Simulation summary

At the r²SCAN+rVV10 with HSE06 band edges level, vanadium at the zinc position in orthorhombic ordered Hg0.25Zn0.75Te (space group No. 31) (under growth conditions most conducive to the defect, on the 2a site at (0, 0.83, 0.5)) (remark: further charges may be stable) shows an energy of defect formation with the Fermi level at the gap centre of 1.12 eV. At the r²SCAN with HSE06 band edges level, magnesium at the lithium position in tetragonal Na2Li(NH2)3 (space group No. 84) (atomic chemical potentials pinned by the products of host decomposition) shows an energy of defect formation with the Fermi level at the gap centre of -0.71 eV. According to r²SCAN with HSE06 band edges, a barium vacancy defect in tetragonal BaSr2AlO4F (space group No. 140) (at the defect's most favorable μ limit) has an energy of defect formation with the Fermi level at the gap centre of -0.60 eV. According to r²SCAN with HSE06 band edges, a native samarium interstitial in trigonal Li3SmSb2 (space group No. 164) (at the defect's most favorable μ limit) (remark: further charges may be stable) has an energy of defect formation with the Fermi level at the gap centre of 1.34 eV. According to r²SCAN with HSE06 band edges, F on Se's site in Cu2Ga2Se3S (space group C2) (site 2a at 0 0.74 0, in the growth that favours it most) has an energy of defect formation with the Fermi level at the gap centre of 1.55 eV. At the r²SCAN with HSE06 band edges level, a calcium-on-antimony antisite in rosiaite-type CaSb2O6 (at the defect's most favorable μ limit) shows an energy of defect formation with the Fermi level at the gap centre of 6.96 eV. According to r²SCAN with HSE06 band edges, aluminum at the silicon position in monoclinic ZrSi2O6 (space group No. 15) (at the defect's most favorable μ limit) (remark: further charges may be stable) has an energy of defect formation with the Fermi level at the gap centre of 0.38 eV. According to r²SCAN with HSE06 band edges, lithium at the magnesium position in orthorhombic MgCoBO4 (space group No. 62) (at the defect's most favorable μ limit) has an energy of defect formation with the Fermi level at the gap centre of 1.05 eV. At the r²SCAN with HSE06 band edges level, an argon interstitial in ferroelectric orthorhombic HfO2 (at the defect's most favorable μ limit) shows an energy of defect formation with the Fermi level at the gap centre of 7.22 eV. At the r²SCAN+rVV10 with HSE06 band edges level, indium at the cadmium position in rhombohedral ordered CdSe0.2S0.8 (space group No. 160) (under growth conditions most conducive to the defect, on the 3a site at (0, 0, 0)) (remark: further charges may be stable) shows an energy of defect formation with the Fermi level at the gap centre of -0.52 eV. According to r²SCAN+rVV10 with HSE06 band edges, barium at the potassium position in triclinic K3AlP2 (space group No. 2) (2i site, fractional coordinates 0.31, 0.76, 0.18, growth regime where this defect forms most readily) (remark: further charges may be stable) has an energy of defect formation with the Fermi level at the gap centre of 0.02 eV. At the r²SCAN with HSE06 band edges level, interstitial As in alpha-quartz-type GaAsO4 (space group P3121) (in the growth that favours it most) (remark: further charges may be stable) shows an energy of defect formation with the Fermi level at the gap centre of 3.28 eV. At the r²SCAN+rVV10 with HSE06 band edges level, a native sulfur interstitial in rhombohedral HfS2 (space group No. 166) (at the defect's most favorable μ limit) (remark: further charges may be stable) shows an energy of defect formation with the Fermi level at the gap centre of 1.40 eV. At the r²SCAN with HSE06 band edges level, a hafnium vacancy defect in triclinic ordered Hf0.875Zr0.125O2 (space group No. 2) (2i site, fractional coordinates 0.33, 0.09, 0.97, growth regime where this defect forms most readily) shows an energy of defect formation with the Fermi level at the gap centre of 2.68 eV. According to r²SCAN+rVV10 with HSE06 band edges, nitrogen at the sulfur position in orthorhombic KCuS (space group No. 62) (at the defect's most favorable μ limit) has an energy of defect formation with the Fermi level at the gap centre of 3.03 eV. According to r²SCAN+rVV10 with HSE06 band edges, interstitial H in BaZnSnS4 (space group Fdd2) (in the growth that favours it most) has an energy of defect formation with the Fermi level at the gap centre of 1.21 eV. At the r²SCAN with HSE06 band edges level, fluorine at the oxygen position in tetragonal NdBi2O4I (space group No. 123) (at the defect's most favorable μ limit) (remark: further charges may be stable) shows an energy of defect formation with the Fermi level at the gap centre of -0.39 eV. At the r²SCAN with HSE06 band edges level, samarium at the gallium position in wurtzite GaAs (at the defect's most favorable μ limit) shows an energy of defect formation with the Fermi level at the gap centre of 2.46 eV. At the r²SCAN+rVV10 with HSE06 band edges level, a native barium interstitial in orthorhombic BaPdS2 (space group No. 63) (at the defect's most favorable μ limit) (remark: further charges may be stable) shows an energy of defect formation with the Fermi level at the gap centre of 2.50 eV. At the r²SCAN+rVV10 with HSE06 band edges level, iodine at the tellurium position in orthorhombic SnTe (space group No. 62) (at the defect's most favorable μ limit) shows an energy of defect formation with the Fermi level at the gap centre of 0.57 eV. At the r²SCAN with HSE06 band edges level, Cl on O's site in BaGa(BO3)F2 (space group P63/m) (in the growth that favours it most) shows an energy of defect formation with the Fermi level at the gap centre of 2.61 eV. According to r²SCAN with HSE06 band edges, a nitrogen vacancy defect in monoclinic YTa3N6 (space group No. 11) (Wyckoff position 2e at (0.47, 0.25, 0.1), chemical potentials fixed by the host's decomposition products) (remark: further charges may be stable) has an energy of defect formation with the Fermi level at the gap centre of -1.59 eV. According to r²SCAN with HSE06 band edges, a native hafnium interstitial in monoclinic Hf3O3N2 (space group No. 8) (at the defect's most favorable μ limit) has an energy of defect formation with the Fermi level at the gap centre of 2.56 eV. According to r²SCAN with HSE06 band edges, interstitial H in alpha-P3N5 (space group C2/c) (in the growth that favours it most) has an energy of defect formation with the Fermi level at the gap centre of 1.48 eV.